DFT-r2SCAN run on MnPt5 [Cmmm], +2% biaxial strain in the (010) plane, other dimensions held finished: magnetic moment = 0.88 μB per atom
DFT-HSE06 run on tetragonal Mn₂AlGa [#123] finished: magnetic moment = 1.68 μB per atom